Simulation summary

r2SCAN+rVV10 run on Ba2 Hg1 S3 (#62) finished: electron density of states mass = 0.34 m_e, effective density of conduction states at 300 K = 5e+18 per cm³, distance to the next conduction band = 0.19 eV, hole mass = 1.9 m_e, hole density of states mass = 2.1 m_e, effective density of valence states at 300 K = 7.7e+19 per cm³
r²SCAN run on tetragonal lithium iodate finished: energy above hull = 0.0 meV/atom, cohesive energy = 3.27 eV/atom, density = 4.12 g/cm³, formation energy with spin-orbit coupling = -0.988 eV/atom [measured: LiIO3 (P63): density 4.502 g/cm³ (305 K), formation enthalpy -503 kJ/mol, or -1.04 eV/atom (298 K)]
r²SCAN run on Ni1 Pd4 (#12) finished: volume = 14 Å³ per atom
r²SCAN run on Fe2 Sn1 U2 (#127), (100)-oriented surface, 10.8 Å thick finished: work function = 3.4 eV
r2SCAN+D3(BJ)-ATM run on Mg4 S1 Te3 (#25), Cl substitutional on S, 1 of 4 replaced (remark: doubtful: it includes the strain energy of another functional's geometry) finished: substitution energy = 1.7 eV
a hydrogen-like model (on r2SCAN's band mass) run on skutterudite cobalt triarsenide, Ag interstitial (remark: a hydrogen-like estimate) finished: defect's donor level, below the conduction-band bottom = 0.02 eV, defect's deepest level, from the nearer band edge = 0.02 eV
r²SCAN run on Co1 Ga3 (#136) finished: electrons per atom (filled shells, Co 3d) = 8.0, band centre from the Fermi level (filled shells, Co 3d) = -2.31 eV, electrons per atom (filled shells, Ga 4s) = 1.1, band centre from the Fermi level (filled shells, Ga 4s) = -6.72 eV, electrons per atom (filled shells, Ga 4p) = 2.0, band centre from the Fermi level (filled shells, Ga 4p) = -4.42 eV
r²SCAN run on hocartite (Ag2FeSnS4) finished: field gradient Vzz (S) = 11.4 ×10²¹ V/m², field gradient's asymmetry (S) = 0.29, quadrupole coupling size (S) = 19.1 MHz, highest NQR line (S) = 9.69 MHz
r2SCAN+rVV10 shifted to the HSE06 gap run on CsRbTl2Cl8 (I-4) finished: onset of direct absorption at 1 per μm = 3.87 eV, calculated onset above band gap = 0.01 eV, onset of direct absorption at 10 per μm = 4.18 eV, direct absorption at 589 nm = 0.00 per μm, efficiency of an ideal solar cell 0.5 μm thick by direct absorption = 0.1 %
r²SCAN run on La4Ge2C (Cmce) finished: energy of formation = -0.7 eV per atom
r2SCAN+rVV10 run on Ge1 P1 Rh2 Y1 (#107) finished: density of states within about 0.2 eV of the Fermi level = 0.531 states/eV per atom
r²SCAN run on Cu2 Sn1 Y2 (#65) finished: interband ε2 (0.5 eV) = 61, interband ε2 (0.75 eV) = 46, interband ε2 (1 eV) = 29, interband ε2 (1.25 eV) = 19, interband ε2 (1.5 eV) = 17, interband ε2 (2 eV) = 12
HSE06 run on Ge1 Si1 Ta1 (#12) finished: calculated band gap = 0.0 eV [measured: Ge1 Si1 Ta1 (phase not stated): band gap 0 eV (metallic, no gap)]
r²SCAN run on ZrAu (P4/nmm) finished: states at the Fermi level = 0.52 per eV per atom
r2SCAN+U shifted to the HSE06 gap run on Ca1 O6 V4 (#11) finished: onset of direct absorption at 10 per μm = 0.78 eV, efficiency of an ideal solar cell 0.5 μm thick by direct absorption = 12.1 %
r2SCAN+U and HSE06 run on cesium hexafluorouranate(V) (CsUF6) (#148) finished: electronic permittivity = 2.17, ionic permittivity = 3.16, refractive index = 1.47, birefringence = 0.023, reflectance below the gap = 0.037, electronic polarisability = 10.3 Å³ per formula unit